Simulation summary

Compound  Symmetry  Case  Theory  Remark  Result
Cr1 Cu1 O3 S1 Sr2  P4/nmm  -  PBEsol+DMFT  -  largest persistent d-electron local moment in the paramagnet 2.884 μ_B; largest unscreened (instantaneous) d-shell local moment 3.032 μ_B
Ag4 Co1 S3  P-1  -  r²SCAN+rVV10  -  computed E_g (direct) 0.80 eV
Au2 Ni2 Pd5  P-1  -  DFT-r2SCAN  -  shortest Ni–Pd bond length 2.59 Å; shortest Ni–Au bond length 2.71 Å
Br1 Mo1 Se2 Te2  P-1  -  r²SCAN+rVV10  -  ΔE_hull 45 meV atom⁻¹; cohesive energy per atom 3.41 eV per atom; density ρ 5.86 g/cm³; formation energy with SOC -0.418 eV per atom
AlGa₃N₄(010) [Cm] [wurtzite (11-20)] with a ZnO(11-20) [P6₃mc] overlayer  -  -  r²SCAN+rVV10  -  work of separation per unit area 3.75 J/m²; minimum atom–atom distance between film and substrate 1.82 Å; interface dipole barrier -0.189 eV
Al5 Fe4 W1  P4/mmm  -  DFT-r2SCAN  -  width of the energy range where the principal components of Re ε differ in sign 0.00 eV; ⟨ε_2^inter⟩ (800–2500 nm) 46
C20H12F4N2  P21/c  -  r²SCAN+rVV10  -  number of electrons in occupied 2p states per F atom 5.2; occupied F 2p band center relative to the valence band maximum -6.46 eV
F3 Tl1  Pnma  (031) face, top layer 0.5 F (out of 2 F), then half a layer of F, 0.5 F (out of 2 F), half a layer of Tl, half a layer of Tl, 1.5 F (out of 2 F), half a layer of F, F, 1.5 F (out of 2 F) and Tl, from the bulk band edges  DFT-HSE06  -  surface ionization energy 11.64 eV
Ac2MgH8  Imm2  -  r²SCAN shifted to the HSE06 gap  -  absorption threshold for vertical transitions at α = 1 μm⁻¹ 3.63 eV; computed absorption edge offset above E_g 0.74 eV; absorption threshold for vertical transitions at α = 10 μm⁻¹ 3.74 eV; optical absorption coefficient for vertical transitions at a wavelength of 589 nm 0.00 per μm; ideal solar cell efficiency for a 0.5 μm thick absorber with direct absorption only 0.6 %
Cu3Ge  P63/mmc  -  DFT-PBEsol  -  density ρ 8.94 g/cm³; energy above the convex hull of competing phases -12 meV atom⁻¹; N(E_F) 0.26 per eV per atom
Ba6 F34 Mg11  P-1  300 K  DFT-r2SCAN  -  frequency at 50% cumulative lattice thermal conductivity for 100 nm grains 45 cm-1; frequency at 90% cumulative lattice thermal conductivity for 100 nm grains 256 cm-1
Fm-3m Ir(100) on I41/a CaMoO4(001)  -  -  r²SCAN+rVV10  -  minimum atom–atom distance between film and substrate 2.02 Å; interface dipole barrier 1.25 eV
MgSn2O3  Pnma  interstitial O, in the growth that favours it most  r²SCAN with HSE06 band edges  further charges may be stable  formation energy (charge 0, Fermi level at VBM) 0.87 eV; formation energy (charge -2, Fermi level at VBM) 3.29 eV
Hf2 Pd1 Sb1  P2₁/m  -  DFT-r2SCAN  -  interband imaginary permittivity ε″ at 0.5 eV 62; interband imaginary permittivity ε″ at 0.75 eV 47; interband imaginary permittivity ε″ at 1 eV 29; interband imaginary permittivity ε″ at 1.25 eV 18; interband imaginary permittivity ε″ at 1.5 eV 14; interband imaginary permittivity ε″ at 2 eV 15
Na3Y3IrO8  R-3m  -  DFT-HSE06  -  computed E_g (direct) 1.73 eV
ordered Sr₀.₅Ca₁.₅Ge  Pmc2₁  hydrogen interstitial defect  r²SCAN with HSE06 band edges  -  transition level (+/−) above E_v 0.20 eV; transition level (+/−) below E_c 0.61 eV
amorphous La₀.₉Ti₀.₁O₁.₅₅/GaN stack  -  -  DFT-r2SCAN  a learned potential made the glass  gate dielectric density 6.00 g/cm³; relative permittivity of the insulating film at optical frequencies 4.31
Br5 In2 Li1 Sn1  Cmc2₁  -  r²SCAN+rVV10  -  number of electrons in occupied 5s states per In atom 1.9; occupied In 5s band center relative to the valence band maximum -2.56 eV; number of electrons in occupied 5p states per In atom 0.9; number of electrons in occupied 5s states per Sn atom 1.9; occupied Sn 5s band center relative to the valence band maximum -5.55 eV; number of electrons in occupied 5p states per Sn atom 1.5
Al1 Ba2 Mg3  R-3m  neutral barium on the magnesium site, supercell of 24 atoms  AM05  -  D(E) averaged from about 0.4 eV below to about 0.4 eV above E_F 0.793 states/eV per atom
Y3Pt2Si3  Cmcm  -  DFT-r2SCAN  -  Bader volume averaged over Y sites 15.1 Å³; Bader volume averaged over Pt sites 25.6 Å³; Bader volume averaged over Si sites 20.0 Å³
K1 S4 Si1 Yb1  P2₁  -  rev-vdW-DF2  -  magnetic moment 0.14 Bohr magnetons per atom
Cd1 Ga1 Sb1 Te1  R3m  -  DFT-HSE06  -  computed energy band gap 0.60 eV
Fm-3m NbN(100) on R-3m GeSb2Te4(0001)  -  -  r²SCAN+rVV10  -  minimum atom–atom distance between film and substrate 3.08 Å
Ge1 Ir1 La1  P6₃/mmc  -  DFT-r2SCAN  -  density of states at the Fermi level 0.72 per eV per atom